{"compound": "Ti2Nb2IrCu", "space_group": "P4/mmm", "method": "r2SCAN+SOC", "mean density of states in a window of roughly ±0.2 eV centred on E_F [states/eV per atom]": 0.888}
{"compound": "LaPd3Au2", "space_group": "P6/mmm", "method": "WC", "mean density of states in a window of roughly ±0.2 eV centred on E_F [states/eV per atom]": 0.397}
{"compound": "Mo2VC", "space_group": "P63/mmc", "system": "keeping the Ti2VC lattice", "method": "r2SCAN+D3(BJ)", "mean density of states in a window of roughly ±0.2 eV centred on E_F [states/eV per atom]": 0.562, "spin polarisation near the Fermi level [%]": 23.01, "largest single-site spin moment (m_max) [Bohr magnetons]": 1.259}
{"compound": "FePt2Ni", "space_group": "P4/mmm", "method": "N12", "mean density of states in a window of roughly ±0.2 eV centred on E_F [states/eV per atom]": 1.198, "average band velocity magnitude at E_F [10⁵ m/s]": 3.221, "spin polarisation near the Fermi level [%]": -31.74, "largest single-site spin moment (m_max) [Bohr magnetons]": 2.755, "spin-orbit-induced magnetic anisotropy energy (positive for an easy axis) [meV atom⁻¹]": 1.644, "uniaxial magnetocrystalline anisotropy constant K_u (positive for easy axis) [MJ/m³]": 20.05}
{"compound": "MnAc2O4", "space_group": "I4/mmm", "method": "GGA-PBEsol", "mean density of states in a window of roughly ±0.2 eV centred on E_F [states/eV per atom]": 0.346, "spin polarisation near the Fermi level [%]": -56.57, "Voigt–Reuss–Hill shear modulus [GPa]": 63.19, "Hill Young's modulus E_H [GPa]": 164.0, "stiffness matrix element C11 [GPa]": 239.8, "stiffness matrix element C12 [GPa]": 46.40}
{"compound": "HfPd2In", "space_group": "P4/mmm", "method": "AM05", "mean density of states in a window of roughly ±0.2 eV centred on E_F [states/eV per atom]": 0.565}
{"compound": "CaAuGe", "space_group": "P-6m2", "method": "GGA-PBEsol", "mean density of states in a window of roughly ±0.2 eV centred on E_F [states/eV per atom]": 0.339, "average band velocity magnitude at E_F [10⁵ m/s]": 6.945}
{"compound": "Ni3Sn", "space_group": "P63/mmc", "system": "+2% uniaxial strain along [0001]", "method": "DFT-LDA", "mean density of states in a window of roughly ±0.2 eV centred on E_F [states/eV per atom]": 0.647}
{"compound": "ZrAuAl2", "space_group": "P4/mmm", "method": "GGA-PBEsol", "mean density of states in a window of roughly ±0.2 eV centred on E_F [states/eV per atom]": 0.397, "average band velocity magnitude at E_F [10⁵ m/s]": 6.104, "Voigt–Reuss–Hill shear modulus [GPa]": 68.62, "Hill Young's modulus E_H [GPa]": 174.9, "stiffness matrix element C11 [GPa]": 209.5, "stiffness matrix element C12 [GPa]": 103.2}
{"compound": "Pt7Ni2", "space_group": "P-31m", "system": "at 7.5 GPa", "method": "vdW-DF-cx", "mean density of states in a window of roughly ±0.2 eV centred on E_F [states/eV per atom]": 1.607, "spin polarisation near the Fermi level [%]": -38.06, "largest single-site spin moment (m_max) [Bohr magnetons]": 0.825}
{"compound": "Zr5AlC2", "space_group": "P-6m2", "method": "HSE12s", "mean density of states in a window of roughly ±0.2 eV centred on E_F [states/eV per atom]": 0.323}
{"compound": "gamma-ZrH", "space_group": "P42/mmc", "system": "-0.8% biaxial strain in the (001) plane", "method": "r²SCAN", "mean density of states in a window of roughly ±0.2 eV centred on E_F [states/eV per atom]": 0.448, "elastic strain energy [meV atom⁻¹]": 1.165, "average in-plane stress (tensile positive) [GPa]": -1.459}
{"compound": "VPd5(100) surface", "space_group": "Cmmm", "system": "5.8-Å-thick slab", "method": "optPBE-vdW", "mean density of states in a window of roughly ±0.2 eV centred on E_F [states/eV per atom]": 1.132, "largest single-site spin moment (m_max) [Bohr magnetons]": 1.522}
{"compound": "Ti3Au", "space_group": "P4/mmm", "system": "-1% biaxial strain in the (001) plane", "method": "BEEF-vdW", "mean density of states in a window of roughly ±0.2 eV centred on E_F [states/eV per atom]": 1.061, "average band velocity magnitude at E_F [10⁵ m/s]": 1.976, "elastic strain energy [meV atom⁻¹]": 1.026, "average in-plane stress (tensile positive) [GPa]": -0.736}
{"compound": "V2Pd3Pt3", "space_group": "Pmmm", "method": "HSE", "mean density of states in a window of roughly ±0.2 eV centred on E_F [states/eV per atom]": 0.427, "spin polarisation near the Fermi level [%]": 29.62, "largest single-site spin moment (m_max) [Bohr magnetons]": 1.628}
{"compound": "ScHf2NiCu2Al3", "space_group": "Amm2", "method": "SOGGA", "mean density of states in a window of roughly ±0.2 eV centred on E_F [states/eV per atom]": 0.642}
{"compound": "B19 MoRh", "space_group": "Pmma", "method": "HSE", "mean density of states in a window of roughly ±0.2 eV centred on E_F [states/eV per atom]": 0.642, "average band velocity magnitude at E_F [10⁵ m/s]": 6.344}
{"compound": "WZn7", "space_group": "Fm-3m", "method": "rMS-RPBEl", "mean density of states in a window of roughly ±0.2 eV centred on E_F [states/eV per atom]": 0.256}
{"compound": "CrAs2Se6", "space_group": "R3", "method": "DFT-LDA", "mean density of states in a window of roughly ±0.2 eV centred on E_F [states/eV per atom]": 0.600, "largest single-site spin moment (m_max) [Bohr magnetons]": 2.684}
{"compound": "La3Cu", "space_group": "Imm2", "system": "(100) surface, 9.0 Å film", "method": "BEEF-vdW", "mean density of states in a window of roughly ±0.2 eV centred on E_F [states/eV per atom]": 1.416}
{"compound": "Zr2Nb2CN", "space_group": "P2/m", "system": "on the lattice of Zr2Mo2CN", "method": "GGA-PBEsol", "mean density of states in a window of roughly ±0.2 eV centred on E_F [states/eV per atom]": 0.604, "Drude plasma energy ħω_p averaged over directions [eV]": 3.540, "ρ_0λ averaged over transport directions [10⁻¹⁶ Ω m²]": 14.30}
{"compound": "TlCoCl3", "space_group": "P63/mmc", "system": "biaxially strained by -2.4% in the (10-10) plane", "method": "PBEsol+SOC", "mean density of states in a window of roughly ±0.2 eV centred on E_F [states/eV per atom]": 0.966, "largest single-site spin moment (m_max) [Bohr magnetons]": 2.341, "magnitude of the largest atomic orbital magnetic moment [Bohr magnetons]": 0.217}
{"compound": "NiCo3", "space_group": "Pm-3m", "method": "OFR2", "mean density of states in a window of roughly ±0.2 eV centred on E_F [states/eV per atom]": 0.988, "average band velocity magnitude at E_F [10⁵ m/s]": 3.339, "spin polarisation near the Fermi level [%]": -71.49, "largest single-site spin moment (m_max) [Bohr magnetons]": 1.716}
{"compound": "CoPt4Ni3", "space_group": "I4/mmm", "system": "at 1.5 gigapascals", "method": "TPSS", "mean density of states in a window of roughly ±0.2 eV centred on E_F [states/eV per atom]": 1.211, "spin polarisation near the Fermi level [%]": -60.05, "largest single-site spin moment (m_max) [Bohr magnetons]": 1.935}